DFT results

With r2SCAN meta-GGA, we obtain for CoTeTi<sub>3</sub> [P2<sub>1</sub>/m, monoclinic] an energy of formation of -0.39 eV per atom.

In experiments on MnCO3 (R-3c), the formation enthalpy is -882.8 kJ/mol (powder, 298 K, precipitated solid). With DFT (PBE), we obtain for rhodochrosite (manganese(II) carbonate) an energy of formation of -1.41 eV per atom.

With r2SCAN meta-GGA, we obtain for GeRh<sub>2</sub>V [Pmmn, orthorhombic] a mean Bader basin volume (Rh) of 16.0 Å³, a mean Bader basin volume (V) of 9.4 Å³ and a mean Bader basin volume (Ge) of 13.5 Å³.

Calculations on HfKO<sub>3</sub>Rb [C2/c, monoclinic] with r2SCAN meta-GGA yield a field gradient Vzz (Rb) of 5.55 ×10²¹ V/m², a field gradient's asymmetry (Rb) of 0.77, a quadrupole coupling size (Rb) of 17.9 MHz, a highest NQR line (Rb) of 9.80 MHz, a field gradient Vzz (K) of 2.46 ×10²¹ V/m² and a field gradient's asymmetry (K) of 0.37.

Calculations on arsenic(III) fluoride (AsF<sub>3</sub>) [P6<sub>3</sub>/mmc, hexagonal] with DFT (PBEsol) yield a volume of 10.4 Å³ per atom.

Calculations on electrons in palladium diphosphide (PdP<sub>2</sub>) [C2/c, monoclinic] with r2SCAN with spin–orbit coupling (remark: The undoped crystal's own electrons and holes change the coefficient by 10 μV/K or more up to 10¹⁸ per cm³ at 600 K and up to 10¹⁹ at 900 K, and the second set's often at heavier doping and lower temperature too. Those values hang on the gap, and on giving electrons and holes the same relaxation time. r2SCAN usually makes a gap too narrow. HSE06 gives these bands a gap of 0.99 eV) yield a Seebeck coefficient at 300 K (doping 1e+18 per cm³) of -423 μV/K, a Seebeck coefficient at 300 K (doping 1e+19 per cm³) of -236 μV/K, a Seebeck coefficient at 300 K (doping 1e+20 per cm³) of -115 μV/K and a Seebeck coefficient at 300 K (doping 1e+21 per cm³) of -42 μV/K.

With r2SCAN meta-GGA, we obtain for LaFeGeN [P4/nmm] a wavelength (dip in reflectance) of 510 nm and a reflectance (dip in reflectance) of 31 %.

Calculations on Sc4AuAsTe2 [P2/m] with r2SCAN meta-GGA yield a colour CIELAB (L*) of 65, a colour CIELAB (a*) of -1, a colour CIELAB (b*) of -3 and a colour CIELAB (C*) of 3.

With r2SCAN and r2SCAN+rVV10, we obtain for Hg<sub>3</sub>MgTe<sub>4</sub> [I-42m, tetragonal] a highest polar longitudinal frequency of 259 cm-1.

With G0W0 with spin-orbit coupling, we obtain for Li<sub>2</sub>S<sub>4</sub>SiSn [I-42m, tetragonal] a calculated band gap of 2.69 eV.

With HSE06 hybrid DFT, we obtain for As<sub>5</sub>BGa<sub>4</sub> [I-4m2, tetragonal] an energy of formation of -0.27 eV per atom.

Calculations on a self-trapped electron in BeO<sub>3</sub>Zn<sub>2</sub> [Imm2, orthorhombic] with r2SCAN meta-GGA (remark: no self-trapped carrier was found) yield a trapping energy of 0.00 eV.

Calculations on MgPt<sub>2</sub>SnSr [I-4m2, tetragonal] with r2SCAN meta-GGA yield a volume of 22.2 Å³ per atom.

With r2SCAN+rVV10, we obtain for Cs3Pb2CdCl9 [P-3m1] an energy above hull of 17 meV/atom, a cohesive energy of 3.28 eV/atom, a density of 4.18 g/cm³ and a formation energy with spin-orbit coupling of -1.790 eV/atom.

Calculations on a random alloy of Ag2.25Cu0.75PS4 [Pmn21] with r2SCAN meta-GGA yield a volume of 20.3 Å³ per atom.

With r2SCAN+rVV10, we obtain for Cl<sub>5</sub>Cs<sub>2</sub>FGe [I4mm, tetragonal] a mean electron mass of 0.68 electron masses.

With PBEsol+DMFT at 600 K with a fixed double counting, we obtain for tetragonal RhTi a magnetic ions' share of the states at the poorer edge of the gap by DMFT, taken as 0 if there is no gap or a wide band sets it of 0.00 %.

With r2SCAN+rVV10, we obtain for CuMnTe<sub>2</sub>Tl [I-4m2, tetragonal] a mean Bader charge (Tl) of 0.53 e, a mean Bader charge (Cu) of 0.15 e, a mean Bader charge (Mn) of 0.89 e and a mean Bader charge (Te) of -0.78 e.

With r2SCAN meta-GGA, we obtain for In<sub>3</sub>La<sub>3</sub>Pd<sub>2</sub>Pt [P-62m, hexagonal] an electrons per atom (filled shells, Pt 5d) of 8.9, a band centre from the Fermi level (filled shells, Pt 5d) of -3.30 eV, an electrons per atom (filled shells, In 5s) of 1.2, a band centre from the Fermi level (filled shells, In 5s) of -5.56 eV, an electrons per atom (filled shells, In 5p) of 2.0 and a band centre from the Fermi level (filled shells, In 5p) of -2.25 eV.

Calculations on the interface of CdTe with Hg<sub>0.5</sub>Mg<sub>0.5</sub>Se<sub>0.4375</sub>Te<sub>0.5625</sub>, strained to CdTe (001) with HSE06 with spin–orbit coupling yield an electron barrier from the first layer into the second of -0.467 eV, a hole barrier from the first layer into the second of 0.187 eV, a calculated first layer's gap of 1.266 eV and a calculated second layer's gap of 0.986 eV.

With r2SCAN meta-GGA, we obtain for Pd<sub>2</sub>Te<sub>2</sub>Y<sub>7</sub> [Imm2, orthorhombic] a magnetisation of 0.037 T and a spin polarisation at Fermi level of 13 %.

With r2SCAN+rVV10, we obtain for C<sub>9</sub>H<sub>7</sub>FO<sub>2</sub>S [P-1, triclinic] an electrons per atom (filled shells, S 3p) of 1.7, a band centre from the valence band top (filled shells, S 3p) of -6.46 eV, an electrons per atom (filled shells, F 2p) of 5.3 and a band centre from the valence band top (filled shells, F 2p) of -5.40 eV.

With r2SCAN meta-GGA, we obtain for calcium zirconium hexafluoride (CaZrF<sub>6</sub>) [R-3, rhombohedral] a lowest optical phonon at the zone centre (negative if imaginary) of 19.80 cm⁻¹, a mean electronic relative permittivity of 1.899, a long-wavelength refractive index (mean over directions) of 1.378 and a birefringence (extraordinary less ordinary index) of 0.000.

With r2SCAN meta-GGA, we obtain for M′-neodymium orthotantalate a vibrational free energy (50 K) of 66 meV/atom, a vibrational free energy (100 K) of 64 meV/atom, a vibrational free energy (200 K) of 54 meV/atom, a vibrational free energy (298 K) of 37 meV/atom, a vibrational free energy (600 K) of -52 meV/atom and a vibrational free energy (1000 K) of -225 meV/atom.

Calculations on AuGa<sub>12</sub>Zn<sub>6</sub> [R-3, rhombohedral] with r2SCAN meta-GGA yield a permittivity at 633 nm (ε1) of -33 and a permittivity at 633 nm (ε2) of 34.

Calculations on CeCsI<sub>4</sub> [C2/c, monoclinic] with r2SCAN+U yield a net moment of 0.17 μB per atom.

Calculations on LiBaCuAs2 [I-4m2] with r2SCAN meta-GGA yield a volume of 20.6 Å³ per atom.

With r2SCAN meta-GGA, we obtain for TaVW3 [Cmcm] a states at the Fermi level of 0.51 per eV per atom.

Calculations on Na<sub>4</sub>PaPu<sub>3</sub>S<sub>8</sub> [R-3m, rhombohedral] with r2SCAN meta-GGA yield an energy of formation of -1.90 eV per atom.

With r2SCAN meta-GGA, we obtain for Ba<sub>8</sub>In<sub>2</sub>Sn [C2/m, monoclinic] a log moment slope with log volume of 1.53 and a hydrostatic bulk modulus of 14.0 GPa.

With r2SCAN meta-GGA, we obtain for Al<sub>4</sub>Sn<sub>3</sub>Sr<sub>11</sub> [Fm-3m, cubic] a states at the Fermi level of 0.23 per eV per atom.

With HSE06 hybrid DFT, we obtain for Nb<sub>3</sub>Ta [Fm-3m, cubic] a bulk modulus of 187 GPa.